{"compound": "hexagonal La2O3", "space_group": "P-3m1", "system": "F on O's site next to Zr on La's site", "method": "r²SCAN", "(+/2+) level relative to the valence band maximum [eV]": 3.86, "(0/+) level relative to the valence band maximum [eV]": 3.90}
{"compound": "tugtupite (Na4BeAlSi4O12Cl)", "method": "r²SCAN", "Kurtz–Perry effective second-harmonic generation coefficient dKP [pm/V]": 0.32, "largest nonlinear optical coefficient d with fundamental and second harmonic polarised in the same direction [pm/V]": 0.44, "Miller's rule coefficient Δ [pm/V]": 0.166}
{"compound": "Sr3GeO", "space_group": "Imma, #74", "method": "HSE06 with spin–orbit coupling", "ratio of c-axis electrical conductivity to relaxation time at room temperature without doping [×10¹⁸ per Ω m s]": 1.8e-05, "ratio of c-axis electrical conductivity to relaxation time at 600 K without doping [×10¹⁸ per Ω m s]": 0.014, "ratio of c-axis electrical conductivity to relaxation time at 900 K without doping [×10¹⁸ per Ω m s]": 0.17}
{"compound": "C14H11NO3S", "space_group": "P-1, #2", "method": "r²SCAN with spin–orbit coupling", "r2SCAN gap with SOC [eV]": 2.61}
{"compound": "Fe2NiPt3", "space_group": "P4/mmm, #123", "method": "r²SCAN", "net magnetization [T]": 1.19, "spin polarization at EF [%]": -68}
{"compound": "Ca3CeTi4O12", "space_group": "Pm", "method": "r²SCAN+U", "formation energy from the elements [eV/atom]": -3.5}
{"compound": "Ca6Ge2NS", "space_group": "P21/c, #14", "method": "r²SCAN+rVV10", "unscreened plasma frequency [eV]": 1.69, "RMS Fermi velocity [×10⁵ m/s]": 2.34, "ρλ [×10⁻¹⁶ Ω m²]": 43.0, "minimum plasma frequency [eV]": 1.16, "largest principal plasma frequency [eV]": 1.91, "ρλ product along the best axis [×10⁻¹⁶ Ω m²]": 34.4}
{"compound": "CsCl-type cesium auride", "space_group": "Pm-3m, #221", "system": "mobile holes (h⁺)", "method": "HSE06 with spin–orbit coupling", "S at carrier concentration 1e+18 cm⁻³ and T = 900 K [μV K⁻¹]": 422, "S at carrier concentration 1e+19 cm⁻³ and T = 900 K [μV K⁻¹]": 233, "S at carrier concentration 1e+20 cm⁻³ and T = 900 K [μV K⁻¹]": 89}
{"compound": "ordered Ba0.5Sr0.5F", "space_group": "R-3m, #166", "method": "PET-MAD-S 1.6 (machine-learned potential)", "lowest q = 0 optical phonon frequency ν_opt (minus sign if imaginary) [1/cm]": 75.80}
{"compound": "Fe3N2", "space_group": "I4/mmm, #139", "system": "-0.75% uniaxial strain along [100]", "method": "BEEF-vdW", "remark": "not the ground state", "V/N [Å^3/atom]": 10}
{"compound": "Ca2FeTaO6", "space_group": "P21/m", "method": "r²SCAN+U", "elastic modulus c11 [GPa]": 275, "elastic modulus c12 [GPa]": 104, "elastic modulus c13 [GPa]": 119, "elastic modulus c22 [GPa]": 329, "elastic modulus c23 [GPa]": 110, "elastic modulus c33 [GPa]": 292}
{"compound": "Ba15GdMnSc15O40", "space_group": "P1, #1", "system": "(100) facet", "method": "r²SCAN", "E_surf [J/m²]": 1.1}
{"compound": "GdBiF6", "space_group": "Amm2, #38", "method": "r²SCAN", "Curie temperature (Tc) [K]": 0.47, "magnetic ordering temperature in the mean-field approximation [K]": 1.0, "θCW [K]": 1.0, "bandwidth of spin-wave excitations [meV]": 0.11}
{"compound": "Sr2CdAs2", "space_group": "Cmc21, #36", "method": "r²SCAN and r²SCAN+rVV10", "remark": "signs depend on the cell's orientation", "linear electrooptic coefficient r33 (ionic term) [pm/V]": -0.25, "linear electrooptic coefficient r13 (ionic term) [pm/V]": 0.55, "linear electrooptic coefficient r42 (ionic term) [pm/V]": -0.44, "linear electrooptic coefficient r23 (ionic term) [pm/V]": 0.08, "linear electrooptic coefficient r51 (ionic term) [pm/V]": 0.04}
{"compound": "Mn17Fe13O40", "space_group": "P-1, #2", "method": "r²SCAN+U", "computed direct band gap [eV]": 0.79}
{"compound": "Sr2Cu6Al3", "space_group": "R-3c, #167", "method": "r²SCAN", "volume-normalized absorption cross section of a small nanosphere in water (400–700 nm) [μm²/μm³]": 22, "volume-normalized absorption cross section of a small nanosphere in water (700–1350 nm) [μm²/μm³]": 4.1}
{"compound": "KAcCu2H6", "space_group": "C2/c, #15", "method": "HSE", "computed electronic band gap [eV]": 2.1}
{"compound": "Fe19Ge12", "space_group": "C2, #5", "method": "r²SCAN", "first-neighbor distance r(Fe–Ge) [Å]": 2.40, "closest Fe–Fe contact distance [Å]": 2.47}
{"compound": "GdSc3(BO3)4", "space_group": "P-1, #2", "method": "HSE", "computed electronic band gap [eV]": 6.1}
{"compound": "Ta8InTe", "space_group": "P42/m, #84", "method": "r²SCAN+rVV10", "magnetic moment per atom [μB/atom]": 0.0}
{"compound": "Ag2SiSe3", "space_group": "Cc, #9", "method": "r²SCAN", "refractive index for light polarized at θ = 81° from z and φ = 180° from x": 2.593, "refractive index for light polarized at θ = 9° from z and φ = 0° from x": 2.837, "index of refraction for b-polarized light": 2.881}
{"compound": "SrMg3SiN4", "space_group": "I41/a, #88", "system": "antisite Mg on the Sr sublattice", "method": "DD-RSH-CAM", "(−/0) level relative to the valence band maximum [eV]": 3.91, "(−/0) level's depth below the conduction band minimum [eV]": 0.50, "(2−/−) level relative to the valence band maximum [eV]": 4.24, "(2−/−) level's depth below the conduction band minimum [eV]": 0.17}
{"compound": "TmSeF", "space_group": "Pnma, #62", "method": "r²SCAN", "formation energy from the elements [eV/atom]": -3.2}
{"compound": "Cs2LiInCl6", "space_group": "P-3m1, #164", "system": "-0.75% uniaxial strain along [1-100]", "method": "r²SCAN", "lowest q = 0 optical phonon frequency ν_opt (minus sign if imaginary) [1/cm]": 36.38}
{"compound": "germanium/ZnMgS (Zn fraction 0.1875) interface on a (110) GaAs substrate", "method": "HSE06 with spin–orbit coupling", "valence band offset Ev(Ge) − Ev(Zn0.1875Mg0.8125S) [eV]": 2.991, "computed bandgap of Ge [eV]": 0.711, "computed bandgap of Zn0.1875Mg0.8125S [eV]": 4.107}
{"compound": "CuScS2", "space_group": "P3m1", "system": "at 300 K", "method": "r²SCAN", "intragranular κ_lat along the a axis (grain size 100 nm) [W/(m·K)]": 3.0, "grain-interior phonon thermal conductivity parallel to b at 100 nm grain size [W/(m·K)]": 3.0, "c-axis κph within one 100 nm crystallite [W/(m·K)]": 1.7}
{"compound": "Mg2NiAu", "space_group": "P4/mmm, #123", "method": "r²SCAN", "Fermi-level DOS projected onto Ni 3d orbitals (per eV per Ni atom)": 0.63, "Fermi-level DOS projected onto Au 5d orbitals (per eV per Au atom)": 0.049}
{"compound": "Sc2NiPt2Cu", "space_group": "Ibam, #72", "method": "r²SCAN", "Fermi-level DOS projected onto Sc 3d orbitals (per eV per Sc atom)": 0.42, "Fermi-level DOS projected onto Ni 3d orbitals (per eV per Ni atom)": 0.56, "Fermi-level DOS projected onto Pt 5d orbitals (per eV per Pt atom)": 0.10, "Fermi-level DOS projected onto Cu 3d orbitals (per eV per Cu atom)": 0.049}
{"compound": "SrHfV2O8", "space_group": "C2/m, #12", "system": "CB electrons", "method": "r²SCAN with spin–orbit coupling", "S at carrier concentration 1e+18 cm⁻³ and T = 300 K [μV K⁻¹]": -548, "S at carrier concentration 1e+19 cm⁻³ and T = 300 K [μV K⁻¹]": -351, "S at carrier concentration 1e+20 cm⁻³ and T = 300 K [μV K⁻¹]": -169, "S at carrier concentration 1e+21 cm⁻³ and T = 300 K [μV K⁻¹]": -39}
{"compound": "C12H20CuN12Na2O18", "space_group": "P-1, #2", "method": "r²SCAN+rVV10", "avg. spin mag. moment per Cu (own + induced) [μB]": 1}
{"compound": "Gd3CuGeS7", "space_group": "P63, #173", "method": "r²SCAN", "average net Bader charge per Gd atom [e]": 1.95, "average net Bader charge per Cu atom [e]": 0.39, "average net Bader charge per Ge atom [e]": 1.44, "average net Bader charge per S atom [e]": -1.10}
{"compound": "A15 Cr3Ga", "method": "r²SCAN", "spin moment of chromium [μB]": 2.96}